Ag2Te3 (Immm, no. 71) was studied in PBEsol, where its conventional cell volume equals 276.2 Å³, its number of atoms in the cell equals 10 and its volume per atom equals 27.62 Å³.
Within r2SCAN, CuP2O6 (C2/c, no. 15) is found to have a unit cell volume of 407.2 Å³, a number of formula units Z of 4 and a volume per atom of 11.31 Å³.
Within r2SCAN+D3, NaBO2 (R-3c) is found to have a unit cell volume (hexagonal axes, 72 atoms) of 756.7 Å³ and a volume per atom of 10.51 Å³.
RhAsTe (P213, no. 198) was studied in PET-OMAD-S (machine-learned potential), where its volume of the conventional unit cell (12 atoms) equals 234.4 Å³.